Simulation summary

Q: What does rev-vdW-DF2 give for the As2 La2 Rh1 (10$\bar{1}$0) surface (space group P6$_{3}$/mmc) (film 11.0 angstroms in thickness)?
A: The computed bandgap is 0.0 eV.

Q: What does DFT (PBEsol) give for Ca3 In3 O14 Si2 Ta1 (space group P321)?
A: The E$_{form}$ is -2.6 eV/atom.

Task: estimate the r2SCAN meta-GGA result for Ge2 Ru1 Zr2 (space group C2/m).
Answer: volume per atom 18 A^3/atom

Task: estimate the r2SCAN with HSE06's shift result for GeSe glass (atomic ratio Ge:Se = 16:84) (remark: a learned potential made the glass).
Answer: refractive index at 1550 nm 2.533

Q: What does HSE06 + SOC give for holes in Ag4SiO4 (space group P42/n)?
A: The absolute Seebeck coefficient S(T = 300 K) at doping level N = 1e+18 cm⁻³ is 577 μV K⁻¹, the absolute Seebeck coefficient S(T = 300 K) at doping level N = 1e+19 cm⁻³ is 380 μV K⁻¹, the absolute Seebeck coefficient S(T = 300 K) at doping level N = 1e+20 cm⁻³ is 191 μV K⁻¹ and the absolute Seebeck coefficient S(T = 300 K) at doping level N = 1e+21 cm⁻³ is 59 μV K⁻¹.

Task: estimate the r2SCAN meta-GGA result for Be2 Ge1 N4 Si1 (space group Pmc2$_{1}$).
Answer: lattice thermal conductivity along the a axis at 300 K from the Boltzmann transport equation with r2SCAN 149.75 W/(m K), component of the lattice thermal conductivity tensor along b at 300 K (DFT-r2SCAN, BTE) 43.29 W/(m K), lattice thermal conductivity along [001] at 300 K obtained by solving the BTE with r2SCAN force constants 81.33 W/(m K), Λ at κ$_{cum}$/κ$_{L}$ = 0.5 (r2SCAN phonon BTE, 300 K) 128.1 nm, direction-averaged phonon thermal conductivity of the isotopically pure crystal at 300 K from the Boltzmann transport equation with r2SCAN 108.69 W/(m K) and four-phonon (4ph) share of scattering among the phonons responsible for heat transport at 300 K from the Peierls–Boltzmann equation in r2SCAN 2.0 %

Task: estimate the r2SCAN meta-GGA result for Ga1 In1 O7 Zn4 (space group P6$_{3}$/mmc) (biaxially strained by -3.6% in the (11$\bar{2}$0) plane).
Answer: lowest zone-centre optic mode frequency (negative when imaginary) 22.79 cm^-1, average ε$_{∞}$ 4.114 and n$_{∞}$ (orientational average) 2.028

Task: estimate the r2SCAN meta-GGA result for Mn1 Pt5 Sc4 (space group P4/mmm).
Answer: Mn-site μ$_{spin}$ magnitude (incl. SOC) 4.20 Bohr magnetons and total spin magnetic moment with spin-orbit coupling 4.82 μB per formula unit

Q: What does r2SCAN+rVV10 give for Br6 Cs2 Cu1 Sc1 (space group Fm$\bar{3}$m)?
A: The highest nuclear quadrupole resonance frequency of bromine is 72.3 MHz.

Q: What does r2SCAN+rVV10 give for P-1 Te3SeO8(001) on Fd-3m Ge(110)?
A: The ideal work of separation (W$_{sep}$) is 0.224 J m⁻², the shortest interatomic distance across the interface is 2.01 Å and the interfacial dipole energy is -1.16 eV.

Task: estimate the r2SCAN meta-GGA result for Ca3La2Pt2 (space group C2/m).
Answer: computed band gap including spin-orbit coupling 0.00 eV

Task: estimate the r2SCAN meta-GGA result for S1 Se3 Zn4 (space group R3m).
Answer: average energy of the polar longitudinal-optic modes 34 meV

Q: What does r2SCAN meta-GGA give for H1 In1 O4 Se1 (space group P$\bar{1}$)?
A: The C45 is 1.3 GPa, the C46 is 2.3 GPa and the C56 is -4.5 GPa.

Q: What does r2SCAN meta-GGA give for As2 La3 Se1 (space group Immm)?
A: The ρ$_{calc}$ is 6.09 g/cc, the formation energy with respect to competing phases is -5 meV atom⁻¹, the cohesive energy (E$_{coh}$) is 5.38 eV/atom and the DOS at the Fermi level is 0.31 per eV per atom.

Q: What does r2SCAN+rVV10 with HSE06 band edges give for tin incorporated on the indium sublattice (SnIn) in Al1 Cu2 In1 Te4 (space group I$\bar{4}$)?
A: The zero-phonon line for hole capture in charge state 0 is 0.80 eV, the relaxation energy for hole capture in charge state 0 is 0.15 eV, the avg. phonon energy (h⁺ capture at q = 0) is 20 meV, the lower bound on the Huang–Rhys factor S for hole capture in charge state 0 is 7.7, the classical hole capture barrier (q = 0) is 0.70 eV and the vertical emission energy for radiative hole capture by the 0 state is 0.65 eV.

Task: estimate the r2SCAN meta-GGA result for Ag3 Ca1 La2 (space group P4/mmm).
Answer: resistivity × MFP, worst axis 18.1 ×10⁻¹⁶ Ω m²

Task: estimate the HSE06 hybrid DFT result for Fe11 O12 (space group P$\bar{1}$).
Answer: high-frequency relative permittivity 5.72, real part of the refractive index 2.39, birefringence Δn 0.244, sub-bandgap reflectance 0.168 and electronic dipole polarizability 34.7 Å³ per formula unit

Q: What does r2SCAN meta-GGA give for Mg5Pd (space group P-62m)?
A: The imaginary part of the interband dielectric function at 0.5 eV is 81, the imaginary part of the interband dielectric function at 0.75 eV is 28, the imaginary part of the interband dielectric function at 1 eV is 14, the imaginary part of the interband dielectric function at 1.25 eV is 14, the imaginary part of the interband dielectric function at 1.5 eV is 26 and the imaginary part of the interband dielectric function at 2 eV is 23.

Q: What does r2SCAN+D3(BJ)-ATM give for a neutral sulfur vacancy (VS) (3-fold site) in P1 Rb1 S3 (space group Immm) (40-atom supercell)?
A: The computed widest band gap in the vicinity of the Fermi level is 2.126 eV and the computed energy gap between occupied and unoccupied states is 2.126 eV.

Q: What does r2SCAN meta-GGA give for HfTa2Cr8Al (space group P3m1)?
A: The ω$_{p}$ is 3.20 eV, the Fermi velocity v$_{F}$ (rms) is 2.91 ×10⁵ m/s, the ρλ is 15.0 ×10⁻¹⁶ Ω m², the smallest intraband plasma frequency is 3.10 eV, the ħω_p (max) is 3.41 eV and the ρ × λ (best axis) is 11.4 ×10⁻¹⁶ Ω m².

Task: estimate the r2SCAN meta-GGA result for K2 O6 P2 Sr1 (space group C2/m).
Answer: computed smallest direct gap 5.93 eV

Task: estimate the DFT (PBEsol) result for Co3 Ge1 Ni3 Si5 (space group Pmm2) (biaxially strained by -1% in the (001) plane).
Answer: DOS within ~0.4 eV of E$_{F}$ 0.413 states/eV per atom, spin polarization ratio near the Fermi energy -18.62 %, maximum atom-resolved spin moment 0.464 Bohr magnetons, energy relative to the unstrained structure 2.702 meV atom⁻¹ and mean in-plane stress σ$_{∥}$ (positive = tensile) -3.820 GPa

Task: estimate the r2SCAN meta-GGA result for BaPd8As4 (space group I4/m).
Answer: imaginary part of the interband dielectric function at 0.5 eV 66, imaginary part of the interband dielectric function at 0.75 eV 45, imaginary part of the interband dielectric function at 1 eV 42, imaginary part of the interband dielectric function at 1.25 eV 32, imaginary part of the interband dielectric function at 1.5 eV 22 and imaginary part of the interband dielectric function at 2 eV 13

Task: estimate the r2SCAN+DMFT at 600 K with a fixed double counting result for Co1 Cu4 K2 Ni1 S5 (space group I$\bar{4}$m2) (double counting: fixed, bands: r2scan, kelvin: 600).
Answer: proportion of states on the magnetic ions at the poorer edge of the DMFT band gap, defined as 0 if the gap is absent or set by a broad band 0.00 %

Q: What does r2SCAN meta-GGA give for Ag1 Pd2 S3 (space group P$\bar{3}$m1) (at a temperature of 600 K)?
A: The phonon frequency below which 50% of the heat is carried is 42 cm^-1 and the phonon frequency below which 90% of the heat is carried is 251 cm^-1.

Q: What does vdW-DF give for Ge1 Re3 (space group Pm$\bar{3}$n) (remark: without LO-TO splitting)?
A: The maximum zone-center phonon frequency (no LO-TO splitting) is 198 cm^-1.

Q: What does r2SCAN meta-GGA give for Al1 O1 Sc3 (space group Pm$\bar{3}$m)?
A: The ρ$_{calc}$ is 3.52 g/cc, the formation energy with respect to competing phases is -39 meV atom⁻¹ and the DOS at the Fermi level is 0.64 per eV per atom.

Task: estimate the r2SCAN meta-GGA result for Al2 O15 Ti7 (space group C2/m).
Answer: E$_{form}$ -3.3 eV/atom

Task: estimate the r2SCAN meta-GGA result for Mn1 Ni2 Ta1 (space group P4/mmm).
Answer: Mn quadrupolar coupling constant C$_{Q}$ (absolute value) 10.6 MHz, highest nuclear quadrupole resonance frequency of manganese 3.17 MHz, zz component of the Ni electric-field-gradient tensor in its principal axis system 2.30 ×10²¹ V/m², Ni quadrupolar asymmetry parameter η$_{Q}$ 0.09, Ni quadrupolar coupling constant C$_{Q}$ (absolute value) 9.00 MHz and highest nuclear quadrupole resonance frequency of nickel 4.51 MHz

Q: What does r2SCAN meta-GGA give for Ca1 Ga4 Ni6 (space group P$\bar{6}$m2)?
A: The C11 is 198 GPa, the C12 is 113 GPa, the C13 is 107 GPa, the C33 is 195 GPa and the C44 is 60.9 GPa.

Task: estimate the r2SCAN shifted to the HSE06 gap result for magnesium hydride (space group Pnma).
Answer: long-wavelength index of refraction 2.17, high-frequency relative permittivity 4.70, refractive index at 589 nm 2.25, Δn(λ → ∞) 0.021, birefringence at 589 nm 0.026 and Abbe's number 19
As measured, MgH2 (P42/mnm) has a refractive index of 1.95 (at 589 nm, middle principal value).

Task: estimate the r2SCAN meta-GGA result for lanthanum sulfide (space group P2$_{1}$/m).
Answer: photon energy at which the absorption coefficient reaches 10 μm⁻¹ 3.052 eV, reflectance R at λ = 589 nm 22.59 %, refractive index at 589 nm 2.811, imaginary refractive index (589 nm) 0.041, refractive index at 193 nm 2.175 and imaginary refractive index (193 nm) 1.860
Experimentally, La2S3 (phase not stated) has a refractive index of 2.85 (at 589 nm).